| compound | space group | method | remark | result |
|---|---|---|---|---|
| Ge2 O7 W1 | P2₁/c, No. 14 | r2SCAN+rVV10 | - | unit cell volume (Z = 8) 836.0 Å³ |
| As1 In8 P7 | Fmm2, No. 42 | GFN1-xTB (tight binding) | - | unit cell volume 1714 Å³; number of formula units Z 4; volume per atom 26.78 Å³ |
| Ag1 O2 | P4₂/mnm, No. 136 | CHGNet 0.3.0 (machine-learned potential) | doubtful: it relaxed to a cell whose proportions differ from the given one's by over 8% | unit cell volume 108.6 Å³; number of formula units Z 2 |
| SrWO4 | I41/amd | PET-MAD-S 1.6 (machine-learned potential) | - | unit cell volume 406.2 Å³; number of formula units Z 4; volume per atom 16.93 Å³ |
| MoIrNi | P21/m | SevenNet-l3i5 (machine-learned potential) | doubtful: it relaxed to a cell whose proportions differ from the given one's by over 8% | unit cell volume (Z = 2) 81.67 Å³ |
| manganese(IV) oxide | C2/m, No. 12 | r2SCAN+U | - | unit cell volume (30 atoms) 367.5 Å³ |
| Rb3LaCl6 | C2/m | PBEsol | - | unit cell volume (Z = 2) 726.1 Å³ |
| Cl1 P1 Zr1 | Pmmn, No. 59 | r²SCAN | - | unit cell volume (Z = 2) 149.6 Å³ |
| O12 Sc6 Ta1 | R-3, No. 148 | SevenNet-l3i5 (machine-learned potential) | - | unit cell volume (hexagonal axes) 667.5 Å³; number of atoms in the cell 57 |
| TiAlPt10P2 | I4/mmm | r²SCAN | - | unit cell volume 422.8 Å³; number of atoms in the cell 28 |
| iodine(I) chloride | P2₁/c, No. 14 | PBE | it relaxed far from the starting structure | unit cell volume 798.9 Å³; number of formula units Z 8 |
| sodium metagallate | R-3m, No. 166 | PBEsol | - | unit cell volume (hexagonal axes, Z = 3) 124.0 Å³ |
| Be2I3Br | C2 | r2SCAN+rVV10 | - | unit cell volume (12 atoms) 365.6 Å³ |
| Eu2 Se4 Si1 | P2₁, No. 4 | r²SCAN | - | unit cell volume (14 atoms) 383.2 Å³; volume per atom 27.37 Å³ |
| Bi2FeCrO6 | R3 | r2SCAN+U | - | unit cell volume (hexagonal axes, Z = 3) 367.8 Å³ |
| indium monoarsenide | P6₃/mmc, No. 194 | PBEsol | - | unit cell volume (Z = 2) 91.52 Å³ |
| Cs4ZnSbCl3 | Pmn21 | HSE06 | - | unit cell volume 754.0 Å³; number of formula units Z 2; volume per atom 41.89 Å³ |
| niggliite (PtSn) | - | r²SCAN | - | unit cell volume 81.43 Å³; number of formula units Z 2 |
| nickel | I4/mmm, No. 139 | PBE | - | unit cell volume 21.67 Å³; number of atoms in the cell 2 |
| rock-salt HfN | Fm-3m | PBEsol | - | unit cell volume 90.93 Å³; number of formula units Z 4 |
| GdPt2 | Fd-3m | rVV10 | - | unit cell volume (Z = 8) 474.0 Å³; volume per atom 19.75 Å³ |
| ordered MgS₀.₂₅Se₀.₅Te₀.₂₅ | I-42m, No. 121 | PET-OMat-S (machine-learned potential) | - | unit cell volume 441.6 Å³; number of atoms in the cell 16; volume per atom 27.60 Å³ |
| Mo2IrNi | P4/mmm | r²SCAN | - | unit cell volume 55.46 Å³; number of atoms in the cell 4 |
| HfSe2 | P63/mmc | PBE+D3(BJ) | - | unit cell volume 145.0 Å³; number of formula units Z 2 |